crystal, symmetry, theory, bulk modulus B [GPa], observed
rhombohedral La₄Ga₃, "R3̄, No. 148", r2SCAN, 41, -
KMo2(P2O7)2, P-1, r2SCAN+U, 63, -
rhombohedral Na₂FeIrO₆, "R3, No. 146", r2SCAN+U, 79, -
pyrite-type NiS₂, -, AM05, 121, "bulk modulus = 109 GPa (vaesite, linear P-V fit to 4 GPa, static compression)"